We ran r2SCAN on Ba<sub>2</sub>CoGa<sub>6</sub>Rh (R-3m, #166) and found that its mean Bader charge (Ba) is 1.17 e, its mean Bader charge (Co) is -0.57 e, its mean Bader charge (Rh) is -1.03 e and its mean Bader charge (Ga) is -0.12 e. We ran r2SCAN on As<sub>2</sub>EuRu<sub>2</sub> (I4/mmm, #139) and found that its mean Bader charge (Eu) is 1.40 e, its mean Bader charge (Ru) is -0.28 e and its mean Bader charge (As) is -0.42 e. When La2MnPd3As4 (P-4m2) is calculated with r2SCAN, the mean Bader charge (La) is 1.63 e, the mean Bader charge (Mn) is 0.74 e, the mean Bader charge (Pd) is -0.50 e and the mean Bader charge (As) is -0.63 e. We ran r2SCAN on HfInSc (I4mm, #107) and found that its mean Bader charge (Sc) is 1.26 e, its mean Bader charge (Hf) is -0.15 e and its mean Bader charge (In) is -1.11 e. We ran r2SCAN on Cs<sub>2</sub>NpO<sub>6</sub>Rb<sub>3</sub> (C2/m, #12) and found that its mean Bader charge (Cs) is 0.83 e, its mean Bader charge (Rb) is 0.84 e, its mean Bader charge (Np) is 2.85 e and its mean Bader charge (O) is -1.17 e. When CuK<sub>2</sub>Se<sub>4</sub>V (Fddd, #70) is calculated with r2SCAN+rVV10, the mean Bader charge (K) is 0.83 e, the mean Bader charge (Cu) is 0.38 e, the mean Bader charge (V) is 1.40 e and the mean Bader charge (Se) is -0.86 e. We ran r2SCAN+rVV10 on C<sub>24</sub>H<sub>32</sub>CuN<sub>8</sub>O<sub>4</sub>S<sub>2</sub> (P-1, #2) and found that its mean Bader charge (N) is -1.34 e, its mean Bader charge (H) is 0.09 e, its mean Bader charge (Cu) is 1.24 e, its mean Bader charge (C) is 0.47 e, its mean Bader charge (O) is -1.25 e and its mean Bader charge (S) is 0.15 e. We ran r2SCAN on C<sub>3</sub>Nb<sub>2</sub>P<sub>3</sub>Zr<sub>4</sub> (C2/c, #15) and found that its mean Bader charge (Zr) is 1.83 e, its mean Bader charge (Nb) is 1.57 e, its mean Bader charge (C) is -2.02 e and its mean Bader charge (P) is -1.46 e. When ordered Zr<sub>2</sub>Sn<sub>0.5</sub>Ge<sub>0.5</sub> (P4/mcc, #124) is calculated with r2SCAN, the mean Bader charge (Zr) is 0.78 e, the mean Bader charge (Sn) is -1.45 e and the mean Bader charge (Ge) is -1.69 e. When Pd<sub>2</sub>Pt<sub>5</sub>V (Pbam, #55) is calculated with r2SCAN, the mean Bader charge (V) is 1.43 e, the mean Bader charge (Pd) is 0.00 e and the mean Bader charge (Pt) is -0.29 e. When Mg<sub>5</sub>Sn<sub>3</sub> (Cmmm, #65) is calculated with r2SCAN, the mean Bader charge (Mg) is 1.48 e and the mean Bader charge (Sn) is -2.46 e. When Fr2RbScAt6 (Fm-3m) is calculated with r2SCAN+rVV10, the mean Bader charge (Fr) is 0.86 e, the mean Bader charge (Rb) is 0.77 e, the mean Bader charge (Sc) is 1.75 e and the mean Bader charge (At) is -0.71 e.